Simulation summary

r2SCAN+rVV10 predicts that CaSn2Te3 (Immm, No. 71) has a unit cell volume of 385.1 Å³, a number of atoms in the cell of 12 and a volume per atom of 32.09 Å³.

r2SCAN+rVV10 gives TlCa2AsTe4 (Cm, No. 8) a unit cell volume (16 atoms) of 505.0 Å³ and a volume per atom of 31.56 Å³.

LDA gives CsCl-type IrGa a unit cell volume of 27.06 Å³ and a number of atoms in the cell of 2.

GGA-PBE gives Tm4CrSi (P4/mcc) a unit cell volume of 293.5 Å³ and a number of formula units Z of 2.

LDA predicts that MgSbTe2I (C2/m) has a unit cell volume of 619.4 Å³, a number of atoms in the cell of 20 and a volume per atom of 30.97 Å³.

MACE-MPA-0 (machine-learned potential) gives BaZrTiO5 (C2/c) a unit cell volume of 515.6 Å³ and a number of formula units Z of 4.

r2SCAN+rVV10 predicts that PtTe2S6 (C2/m, No. 12) has a unit cell volume (18 atoms) of 430.2 Å³.

r²SCAN predicts that L12 MnPt3 (Pm-3m, No. 221) has a unit cell volume (Z = 1) of 59.76 Å³ and a volume per atom of 14.94 Å³.

r²SCAN predicts that PtNiAl3 (P2_1/m, No. 11) has a unit cell volume of 147.8 Å³ and a number of atoms in the cell of 10.

r²SCAN predicts that Sr2MgPt4As3 (P-4m2, No. 115) has a unit cell volume of 200.4 Å³ and a number of formula units Z of 1.

GGA-PBEsol predicts that Ti2CoAl2 (P-1, No. 2) (remark: doubtful: it relaxed to a cell whose proportions differ from the given one's by over 8%) has a unit cell volume (Z = 1) of 71.69 Å³.

PET-OMat-S (machine-learned potential) predicts that Ta2TiGeSi5 (C2, No. 5) has a unit cell volume of 266.9 Å³ and a number of formula units Z of 2.

r²SCAN gives Ba2YPaO6 (R-3, No. 148) a unit cell volume (hexagonal axes, Z = 3) of 502.5 Å³.

GGA-PBEsol predicts that In2NAs (P-4m2, No. 115) has a unit cell volume (4 atoms) of 84.58 Å³.

HSE06+D3 gives marcasite-type OsSb2 a unit cell volume (6 atoms) of 122.5 Å³.

AM05 gives NaAgTe (F-43m) a unit cell volume (Z = 4) of 320.7 Å³ and a volume per atom of 26.72 Å³.

r2SCAN+SOC predicts that CrB-type NbB (Cmcm) has a unit cell volume of 91.35 Å³ and a number of formula units Z of 4.

r²SCAN gives YHfNi10 (Pmmm, No. 47) a unit cell volume (Z = 1) of 153.6 Å³.

HSE gives Pb4GeSn3 (P2) a unit cell volume of 293.2 Å³ and a number of formula units Z of 1.

r²SCAN gives rock-salt NaF (Fm-3m, No. 225) a unit cell volume (8 atoms) of 96.20 Å³ and a volume per atom of 12.03 Å³.

r2SCAN+U predicts that TlFe(SeO4)2 (R-3, No. 148) has a unit cell volume (hexagonal axes) of 546.1 Å³, a number of atoms in the cell of 36 and a volume per atom of 15.17 Å³.

optB86b-vdW gives In3Al2P3As2 (Imm2, No. 44) a unit cell volume of 495.2 Å³ and a number of formula units Z of 2.

r²SCAN predicts that Cu2HgCl4 (I-42m, No. 121) has a unit cell volume (Z = 2) of 335.3 Å³.

BEEF-vdW predicts that Zn4Hg4SeSTe6 (Cm) has a unit cell volume of 1023 Å³, a number of formula units Z of 2 and a volume per atom of 31.98 Å³.

r²SCAN predicts that Sc8FeAl2 (C2/m, No. 12) has a unit cell volume of 471.2 Å³ and a number of atoms in the cell of 22.

PET-OMAD-S (machine-learned potential) gives ordered Sc0.6Al0.3Ga0.1N (Amm2, No. 38) a unit cell volume (40 atoms) of 410.7 Å³.

r²SCAN gives Zr6C2N (C2/m, No. 12) a unit cell volume (Z = 2) of 305.1 Å³.

revPBE gives HgSnN2 (R3m) a unit cell volume (hexagonal axes) of 211.3 Å³, a number of formula units Z of 3 and a volume per atom of 17.61 Å³.

r2SCAN+D3(BJ) predicts that MgIrF6 (R-3, No. 148) has a unit cell volume (hexagonal axes, 24 atoms) of 291.9 Å³ and a volume per atom of 12.16 Å³.

r2SCAN+rVV10 gives CaY2SbPo2 (P-3m1, No. 164) a unit cell volume (6 atoms) of 189.4 Å³ and a volume per atom of 31.57 Å³.

r²SCAN predicts that AlSiO3 (P-31m, No. 162) has a unit cell volume (Z = 2) of 107.3 Å³ and a volume per atom of 10.73 Å³.

LDA predicts that Sb2S2Se (R-3m, No. 166) (remark: doubtful: it relaxed to a cell whose proportions differ from the given one's by over 8%) has a unit cell volume (hexagonal axes) of 359.1 Å³ and a number of atoms in the cell of 15.